Within WC, Ti₅Cu₃ intermetallic [P4̄m2, tetragonal] (remark: another spin order may be lower) is found to have a net moment of 1.08 μB/formula unit. Within PBEsol, Be3MnAu3Ag [R3] is found to have a net moment of 0.00 μB/formula unit. Ge₂MnTe₄ [C2/m, monoclinic] was studied in r²SCAN+rVV10 (remark: another spin order may be lower), where its net moment equals 3.74 μB/formula unit. Within HSE06, Pb2SeS [R-3m] is found to have a net moment of 0.00 μB/formula unit. Sc₃Mg₄Al intermetallic [I4/mmm, tetragonal] was studied in r2SCAN (remark: the magnetic order is undecided), where its net moment equals 0.00 μB/formula unit. Within PBE, calcium gold nitride (Ca₂AuN) [Cmcm, orthorhombic] is found to have a net moment of 0.00 μB/formula unit. hafnium iron silicide (Hf₂FeSi₂) [C2/m, monoclinic] was studied in r2SCAN, where its net moment equals 0.00 μB/formula unit. Ti₃Co₃Ga intermetallic [Cmcm, orthorhombic] was studied in r2SCAN, where its net moment equals 0.00 μB/formula unit. YZn₂Ga intermetallic [Cmcm, orthorhombic] was studied in r2SCAN, where its net moment equals 0.00 μB/formula unit. Within r²SCAN+rVV10, manganese titanium telluride (MnTi₂Te₆) [P3̄m1, trigonal] is found to have a net moment of 3.13 μB/formula unit. magnesium hafnium nitride (MgHf₅N₆) [C2/m, monoclinic] was studied in r2SCAN, where its net moment equals 0.00 μB/formula unit. Gd2MgCo2 [Cmmm] was studied in r2SCAN, where its net moment equals 12.92 μB/formula unit.